{"compound": "Al₂InScN₄", "space_group": "#12", "method": "PET-OMat-S (machine-learned potential)", "unit-cell volume (16 atoms) [Å³]": 165.1}
{"compound": "chromium monogermanide", "space_group": "#198", "method": "DFT (r2SCAN)", "unit-cell volume (8 atoms) [Å³]": 111.2}
{"compound": "ZnAu₂Hf", "space_group": "#225", "method": "DFT (PBEsol)", "unit-cell volume [Å³]": 273.1, "number of formula units Z": 4}
{"compound": "3R-tungsten diselenide", "method": "DFT (LDA)", "unit-cell volume (hexagonal axes) [Å³]": 175.6, "number of formula units Z": 3}
{"compound": "DyLiS₂", "space_group": "#166", "method": "DFT (PBE)", "unit-cell volume (hexagonal axes, Z = 3) [Å³]": 245.2}
{"compound": "InScLa", "space_group": "#129", "method": "PBEsol+SOC", "unit-cell volume [Å³]": 171.9, "number of formula units Z": 2}
{"compound": "BiMg₄SbN₆", "space_group": "#8", "method": "DFT (r2SCAN)", "unit-cell volume (Z = 2) [Å³]": 334.9, "volume per atom [Å³]": 13.95}
{"compound": "NiFe₄", "space_group": "#69", "method": "DFT (r2SCAN)", "unit-cell volume [Å³]": 230.0, "number of formula units Z": 4, "volume per atom [Å³]": 11.50}
{"compound": "InNiLa", "space_group": "#12", "method": "DFT (r2SCAN)", "unit-cell volume [Å³]": 274.1, "number of formula units Z": 4}
{"compound": "Bi₄Pd₃Rb", "space_group": "#164", "method": "DFT (r2SCAN)", "unit-cell volume [Å³]": 222.8, "number of atoms in the cell": 8}
{"compound": "SnPb₄S₂Se₃", "space_group": "#166", "method": "DFT (PBEsol)", "unit-cell volume (hexagonal axes) [Å³]": 806.6, "number of atoms in the cell": 30}
{"compound": "ZnPt₈Ni₃", "space_group": "#164", "method": "DFT (r2SCAN)", "unit-cell volume (12 atoms) [Å³]": 170.9}
{"compound": "CsSnBr3", "space_group": "P-1", "method": "DFT (r2SCAN)", "unit-cell volume [Å³]": 792.2, "number of atoms in the cell": 20}
{"compound": "AlGa₂AuIr₂Ti₃", "space_group": "#38", "method": "SOGGA11", "unit-cell volume [Å³]": 287.0, "number of atoms in the cell": 18}
{"compound": "K3BiTe3", "space_group": "P213", "method": "r²SCAN+rVV10", "unit-cell volume (Z = 4) [Å³]": 1084, "volume per atom [Å³]": 38.73}
{"compound": "RuTa₅Ge₂", "space_group": "#115", "method": "r²SCAN+D3(BJ)-ATM", "unit-cell volume [Å³]": 129.6, "number of formula units Z": 1}
{"compound": "Mg₃H₄O₅", "space_group": "#164", "method": "PBE+D3(BJ)", "unit-cell volume [Å³]": 98.24, "number of formula units Z": 1, "volume per atom [Å³]": 8.187}
{"compound": "MoPt4", "space_group": "I4/mmm", "method": "PET-MAD-S 1.6 (machine-learned potential)", "unit-cell volume [Å³]": 153.1, "number of atoms in the cell": 10}
{"compound": "ZnPdY₂O₆", "space_group": "#148", "method": "hybrid DFT (HSE06)", "unit-cell volume (hexagonal axes, 30 atoms) [Å³]": 352.8}
{"compound": "Ir3Fe2Ni2", "space_group": "Cmcm", "method": "DFT (PBEsol)", "unit-cell volume (Z = 4) [Å³]": 342.7, "volume per atom [Å³]": 12.24}
{"compound": "NbLi₅O₅", "space_group": "#15", "method": "DFT (r2SCAN)", "unit-cell volume (44 atoms) [Å³]": 452.8}
{"compound": "TaTe4", "space_group": "P4/mcc", "method": "r²SCAN+rVV10", "unit-cell volume [Å³]": 294.4, "number of atoms in the cell": 10}
{"compound": "In₁₁S₁₆", "space_group": "#166", "method": "DFT (PBEsol)", "unit-cell volume (hexagonal axes, 81 atoms) [Å³]": 1884, "volume per atom [Å³]": 23.26}
{"compound": "CaZrS3", "space_group": "R-3", "method": "r²SCAN+rVV10", "unit-cell volume (hexagonal axes, Z = 6) [Å³]": 710.1}